Calculated properties

## Rh2HgSe4 in Fd-3m, #227, Tb dopant on a Hg site (Tb_Hg), optimal growth conditions for forming the defect
r²SCAN with HSE06 band edges results
remark: further charges may be stable
formation energy ΔE_f with the Fermi level at the center of the bandgap: 1.38 eV

## HgMgS2 in I-42d, #122
r²SCAN results
electron effective mass m*: 0.23 m_e